First-principles data

Task: estimate the PET-OMat-S (machine-learned potential) result for ZnMg2CdO4 in No. 6.
Answer: volume of the conventional unit cell 107.0 Å³ and number of formula units Z 1

Q: What does GGA-PBE give for PbCu2Ag in No. 216?
A: The volume of the conventional unit cell (16 atoms) is 283.1 Å³.

Q: What does PBE0 give for In6PSb5 in C222?
A: The volume of the conventional unit cell (24 atoms) is 796.7 Å³ and the volume per atom is 33.20 Å³.

Task: estimate the vdW-DF3-opt1 result for Ru3Sc2Ta in No. 123.
Answer: volume of the conventional unit cell (Z = 1) 95.10 Å³

Q: What does r²SCAN give for Sn3Hf6C4 in No. 187?
A: The volume of the conventional unit cell (13 atoms) is 215.2 Å³.

Task: estimate the r²SCAN-L result for Al2WTi3 in No. 123.
Answer: volume of the conventional unit cell (Z = 1) 96.42 Å³ and volume per atom 16.07 Å³

Task: estimate the r²SCAN result for AlHf2Si2 in No. 71.
Answer: volume of the conventional unit cell (Z = 2) 165.9 Å³

Task: estimate the r²SCAN result for K2Na2VMo3O12 in P4mm.
Answer: volume of the conventional unit cell (20 atoms) 230.0 Å³

Q: What does GGA-PBE give for Fe7B3 in No. 186?
A: The volume of the conventional unit cell is 188.0 Å³ and the number of atoms in the cell is 20.

Q: What does r²SCAN give for Cu3CrTe2Se2 in No. 35?
A: The volume of the conventional unit cell is 383.6 Å³ and the number of atoms in the cell is 16.

Task: estimate the r²SCAN+rVV10 result for SnZr2S6 in No. 164.
Answer: volume of the conventional unit cell 205.9 Å³, number of atoms in the cell 9 and volume per atom 22.88 Å³

Task: estimate the GGA-PBEsol result for Cu2Nb in No. 227.
Answer: volume of the conventional unit cell (Z = 8) 320.2 Å³